Calculations on Fe3Ge (Fm-3m) with r²SCAN yield a total magnetic moment per formula unit of 7.14 μB.
With PBEsol+SOC, we obtain for trigonal Ti2NaCl6 (P-31m) a net magnetic moment of 3.00 μB/formula unit.
Calculations on Po3TeO9 (R-3) with r2SCAN+rVV10 yield a magnetic moment of 0.00 μB/formula unit.
Calculations on PaNiGe (Pnma) with r²SCAN yield a total magnetic moment per formula unit of 0.9 μB.
With r2SCAN+rVV10, we obtain for triclinic VCa2N3 (P-1) a net moment per formula unit of 0.00 μB.
With vdW-DF-cx+SOC, we obtain for tetragonal ZnCo (P4/mmm) (remark: doubtful; other calculations of this phase find no net moment) a net magnetic moment of 1.08 μB per formula unit.
Calculations on YSiTe3 (R-3) with r2SCAN+rVV10 yield a magnetic moment of 0.00 μB/formula unit.
Calculations on Cu2V3TaO8 (R-3m) with PBE+U (remark: another spin order may be lower) yield a net magnetic moment of 6.01 μB per formula unit.
Calculations on orthorhombic Fe2K2Cl7 (Imma) with r2SCAN+U+rVV10 (remark: the magnetic order is undecided) yield a total magnetic moment of 1.00 μB per formula unit.
Calculations on α-Sr2VO4 (I4/mmm) with MGGAC (remark: other calculations of this phase find no net moment) yield a net moment m per formula unit of 1.00 Bohr magnetons.
Calculations on MoBe4Cd3Sn8P16 (I-4) with r²SCAN yield a total magnetic moment per formula unit of 4.00 μB.
With r²SCAN, we obtain for orthorhombic AuFe8B8 (Immm) a total spin moment per formula unit of 15.87 μB.